Calculations on B2 LiAg with r2SCAN meta-GGA yield a Drude plasma energy of 7.7 eV, an rms Fermi velocity √⟨v_F²⟩ of 1.14 ×10⁶ m/s, a total DOS at the Fermi level (both spins) of 0.27 per eV per atom, a λ of 0.41, a transport electron-phonon coupling constant of 0.41 and a median phonon energy weighted by α_tr²F(ω)/ω of 8.0 meV.
Calculations on SrRuO<sub>4</sub>F (space group C2/m, #12) with r2SCAN meta-GGA yield a maximum spin moment within an atomic sphere of 0.36 μB.
Calculations on ScAgGa (space group P6<sub>3</sub>/mmc, #194) with r2SCAN meta-GGA yield a net magnetic moment μ of 0.0 Bohr magnetons per atom.
Calculations on RbBrF (space group I4/mmm, #139) with DFT-LDA (remark: doubtful: it includes the strain energy of another functional's geometry) yield a formation energy per atom of -2.1 eV per atom.
With r2SCAN meta-GGA, we obtain for AgIn2Sn (space group P-3m1) a 450 nm reflectance of 80 %, a 550 nm reflectance of 81 %, a 633 nm reflectance of 83 % and a 650 nm reflectance of 84 %.
With HSE06+SOC, we obtain for electrons in Lu<sub>2</sub>Hf<sub>2</sub>O<sub>7</sub> (space group C2/m, #12) a Seebeck coefficient at room temperature and a carrier concentration of 1e+18 cm⁻³ of -394 μV/K, a Seebeck coefficient at room temperature and a carrier concentration of 1e+19 cm⁻³ of -204 μV/K and a Seebeck coefficient at room temperature and a carrier concentration of 1e+20 cm⁻³ of -63 μV/K.
Calculations on electrons in Ga<sub>7</sub>S<sub>10</sub> (space group R32, #155) with HSE06+SOC yield a Seebeck coefficient at 600 K and a carrier concentration of 1e+18 cm⁻³ of -668 μV/K, a Seebeck coefficient at 600 K and a carrier concentration of 1e+19 cm⁻³ of -469 μV/K, a Seebeck coefficient at 600 K and a carrier concentration of 1e+20 cm⁻³ of -273 μV/K and a Seebeck coefficient at 600 K and a carrier concentration of 1e+21 cm⁻³ of -89 μV/K.
With G₀W₀@r2SCAN, we obtain for ScSeS (space group P-1, #2) an onset energy of fast electron-initiated impact ionization (G0W0) of 4.86 eV, a computed G0W0 quasiparticle gap used in the ionisation rate calculation of 1.99 eV, a G0W0 onset of fast hole-initiated impact ionisation of 4.5 eV and a G0W0 quasiparticle lifetime of electrons 15 eV above the conduction band minimum of 0.42 fs.
Calculations on the GaMgO4V (001) surface (space group Imma, #74) (top layer Ga, then V2O4, from the bulk band edges) with r2SCAN+U yield a valence band maximum below the vacuum level of 4.8 eV.
With r2SCAN meta-GGA, we obtain for Na3BO3 (space group P21/c) an E_above_hull of 0.0 meV/atom, an E<sub>coh</sub> of 4.70 eV per atom and a mass density of 2.54 g/cm3.
Calculations on LaY5In6 (space group Immm) with r2SCAN meta-GGA yield an unscreened Drude plasma energy of 3.35 eV, a minimum Drude plasma frequency over polarization directions of 3.10 eV, a first (lowest) plasmon energy of 12.29 eV, a negative of the ratio of the real to the imaginary part of the permittivity at 633 nm of 0.16, a solar-weighted absorptance of an optically thick sample of 39 % and a T<sub>vis</sub> of a 10 nm film of 18 %.
With r2SCAN+rVV10, we obtain for RbTmGeTe3 (space group P21/m) a volume of 36 Å3/atom.
With MACE-MPA-0 (machine-learned potential), we obtain for GaAlBSb3 (space group Imm2) a lowest optical phonon frequency at Γ (imaginary shown as negative) of 54.38 1/cm.
With r2SCAN meta-GGA, we obtain for YNi<sub>2</sub>Sn (space group P6<sub>3</sub>/mmc, #194) a CIE L* of 74, a CIELAB a* of 3, a yellowness (b*) of 10 and a CIELAB chroma C* of 11.
With r2SCAN+U, we obtain for AgCu3Cr4O12 (space group Im-3) an Ag-site V<sub>zz</sub> of 1.17 ×10²¹ V/m², an Ag quadrupolar asymmetry parameter η<sub>Q</sub> of 0.89, a Cu-site V<sub>zz</sub> of -13.3 ×10²¹ V/m², a Cu quadrupolar asymmetry parameter η<sub>Q</sub> of 0.13, an abs(C<sub>Q</sub>) for Cu of 70.9 MHz and a position of the highest-frequency peak in the copper NQR spectrum of 35.5 MHz.
Calculations on CsKLiInCl6 (space group P3m1) with r2SCAN+D3(BJ)-ATM yield a hole effective mass (harmonic mean over directions) of 1.720 m0 and a highest Gamma-point phonon wavenumber of the calculated cell of 353.2 1/cm.
With r2SCAN+SOC, we obtain for Fe5Rh4Pd (space group P4/mmm) an orbital moment μ<sub>L</sub> of Pd for spins parallel to the c axis of 0.027 μB.
With HSEsol, we obtain for a substitutional Te impurity at the Sb site (site 1 of 2) in In<sub>3</sub>GaSb<sub>4</sub> (space group C2, #5) (1-in-12 replacement) an electronic DOS in a window of about ±0.4 eV centered on the Fermi energy of 0.358 states/eV per atom.
With HSE06 hybrid DFT, we obtain for CsZnAmTe<sub>3</sub> (space group Cmcm, #63) a computed band gap E<sub>g</sub> of 0.4 eV.
With r2SCAN meta-GGA, we obtain for CuRhGeS<sub>4</sub> (space group Imma, #74) a phonon cutoff frequency of 406 1/cm, an average phonon frequency ⟨ω⟩ of 245 1/cm, a Debye temperature Θ<sub>D</sub> based on the mean phonon frequency ⟨ω⟩ of 469 K, a widest phononic band gap of 0 1/cm, a vibrational zero-point energy of 45.5 meV/atom and a mass-specific isochoric heat capacity at 298 K of 0.418 J g⁻¹ K⁻¹.
Calculations on Ni<sub>15</sub>PdZn<sub>4</sub> (space group P4/mmm, #123) with r2SCAN meta-GGA yield a Pd-site V<sub>zz</sub> of -1.16 ×10²¹ V/m², a Pd quadrupolar asymmetry parameter η<sub>Q</sub> of 0.00, an abs(C<sub>Q</sub>) for Pd of 18.5 MHz and a position of the highest-frequency peak in the palladium NQR spectrum of 5.54 MHz.
Calculations on Y on Ca's site next to interstitial F in CaF2 (space group Fm-3m) with HSE06 hybrid DFT yield a total magnetic moment in charge state +1 of 1 μB and a total magnetic moment in charge state 0 of 0 μB.
With r2SCAN meta-GGA, we obtain for Nb<sub>5</sub>W<sub>4</sub>Al (space group P4/mmm, #123) a 450 nm reflectance of 56 %, a 550 nm reflectance of 60 %, a 633 nm reflectance of 62 % and a 650 nm reflectance of 62 %.
Calculations on KAgNpS<sub>3</sub> (space group Cmcm, #63) with r2SCAN meta-GGA yield a VBM offset between the two spin channels of 0.42 eV and a spin splitting between the conduction band edges of 0.84 eV.
With r2SCAN meta-GGA, we obtain for SnB<sub>2</sub>S<sub>4</sub> (space group P2<sub>1</sub>/c, #14) a number of electrons in occupied 5s states per Sn atom of 1.9, an occupied Sn 5s band centre relative to the VBM of -5.35 eV, a number of electrons in occupied 5p states per Sn atom of 1.5, a number of electrons in occupied 2p states per B atom of 2.3, a number of electrons in occupied 3p states per S atom of 4.3 and an occupied S 3p band centre relative to the VBM of -3.36 eV.
With r2SCAN+rVV10, we obtain for HgNpGeI<sub>6</sub> (space group P312, #149) an average Bader volume of Hg of 38.9 Å^3, an average Bader volume of Np of 21.6 Å^3, an average Bader volume of Ge of 19.2 Å^3 and an average Bader volume of I of 49.9 Å^3.
With HSE06 hybrid DFT, we obtain for N8PuSr3Th3 (space group R-3m, #166) a computed E<sub>g</sub> (direct) of 2.08 eV.
With r2SCAN meta-GGA, we obtain for MnAu<sub>6</sub>In<sub>2</sub> (space group P4<sub>2</sub>/mnm, #136) an orbital-resolved DOS at E<sub>F</sub> for Mn 3d (eV⁻¹ per Mn atom) of 0.41, an orbital-resolved DOS at E<sub>F</sub> for Au 5d (eV⁻¹ per Au atom) of 0.086, an orbital-resolved DOS at E<sub>F</sub> for In 5s (eV⁻¹ per In atom) of 0.12 and an orbital-resolved DOS at E<sub>F</sub> for In 5p (eV⁻¹ per In atom) of 0.39.
With r2SCAN+rVV10, we obtain for MgCd3Te4 (space group Amm2) a pressure shift rate of the highest-frequency vibrational mode of 9.1 cm-1/GPa, a mode Grüneisen parameter γ of the highest optical phonon of 1.49, a minimum phonon Gruneisen parameter with a low-frequency cutoff of 50 cm-1 of 0.5 and a K of 42 GPa.
With r2SCAN+rVV10, we obtain for Ti<sub>2</sub>IrSe<sub>6</sub> (space group C2/m, #12) a density of states at the Fermi level with spin-orbit coupling of 0.24 per eV per atom.
With r2SCAN+rVV10, we obtain for ZrSeS<sub>2</sub> (space group P2<sub>1</sub>/m, #11) a Zr-site V<sub>zz</sub> of 0.95 ×10²¹ V/m², a Zr quadrupolar asymmetry parameter η<sub>Q</sub> of 0.19, an abs(C<sub>Q</sub>) for Zr of 4.06 MHz, a position of the highest-frequency peak in the zirconium NQR spectrum of 1.21 MHz, a Se-site V<sub>zz</sub> of -3.81 ×10²¹ V/m² and a Se quadrupolar asymmetry parameter η<sub>Q</sub> of 0.81.
With DFT (PBEsol), we obtain for In<sub>5</sub>N<sub>4</sub>As (space group I-4m2, #119) an elastic tensor component C<sub>33</sub> of 133.3 GPa, an elastic tensor component C<sub>44</sub> of 39.56 GPa, a Poisson's ratio (Voigt–Reuss–Hill average) of 0.366, a Vickers hardness (empirical model) of 4.916 GPa, a polycrystalline longitudinal sound velocity of 4.808 km s⁻¹ and a transverse elastic wave velocity in the polycrystal of 2.211 km s⁻¹.